crystal	symmetry	system	functional	remark	result	observed
tetragonal MgCdSi₂P₄	I-4	(001)-plane biaxial strain: -1.2%	hybrid DFT (HSE06)	-	lowest optical phonon at the zone centre (negative if imaginary) 91.30 cm⁻¹	-
2H-SiC	P63mc	-4.5% uniaxial strain along [0001]	hybrid DFT (HSE06)	-	theoretical smallest direct gap 4.758 eV	unstrained SiC (3C, F-43m): smallest direct gap = 6.0 eV (298 K)
monoclinic Ta₁₂WO₃₃	C2	holes	HSE06 + spin-orbit coupling	The holes are so heavy that they may hop rather than move in bands, which the calculation assumes	Seebeck coefficient at 600 K (doping 1e+18 per cm³) 723 μV/K; Seebeck coefficient at 600 K (doping 1e+19 per cm³) 524 μV/K; Seebeck coefficient at 600 K (doping 1e+20 per cm³) 323 μV/K; Seebeck coefficient at 600 K (doping 1e+21 per cm³) 91 μV/K	-
orthorhombic Ag₅Au₂Sn	Pbam	-	DFT (r2SCAN)	-	nearest neighbours (Ag–Au) 2.88 Å; nearest neighbours (Ag–Ag) 2.91 Å; nearest neighbours (Au–Sn) 2.91 Å	-
tetragonal GdBi₂O₄Cl	P4/mmm	T/K = 300	DFT (r2SCAN)	-	median free path (heat carriers) 24 nm; median speed (heat carriers) 2.1 km/s; median lifetime (heat carriers) 12 ps	-
Sr5V3O12F	P63/m	-	DFT (r2SCAN)	-	gap slope with pressure 11.7 meV/GPa; theoretical gap slope with log volume -0.88 eV; theoretical least direct gap slope with log volume -0.91 eV; hydrostatic bulk modulus 75.6 GPa	-
tetragonal W₄Tc(102) slab	P4₂/mmc	-	DFT (r2SCAN)	-	surface energy 3.55 J/m2	-
rhombohedral Sr₂O(CN₂)	R-3m	T/K = 300	DFT (r2SCAN)	-	lattice thermal conductivity (a) 4.1 W/(m K); lattice thermal conductivity (b) 4.1 W/(m K); lattice thermal conductivity (c) 5.4 W/(m K)	-
monoclinic AgScV₂O₇	C2	-	DFT (r2SCAN)	-	electron density of states mass 5.1 m_e; effective density of conduction states at 300 K 2.9e+20 per cm³; distance to the next conduction band 0.05 eV; hole mass 3.1 m_e; hole density of states mass 3.1 m_e; effective density of valence states at 300 K 1.3e+20 per cm³	-
orthorhombic USn₂S₄	Pbam	-	r2SCAN+rVV10	-	magnetisation 0.12 T	-
tetragonal MgCuPd₂	P4/mmm	lattice parameters set to MgPtPd₂ values	PET-OMat-S (machine-learned potential)	without LO-TO splitting	highest zone-center phonon frequency 245 cm-1	-
rhombohedral Sr₂AsI	R-3m	-	r2SCAN+rVV10	-	electron mass (in the ab plane) 0.42 m_e; electron mass (along c) 0.43 m_e	-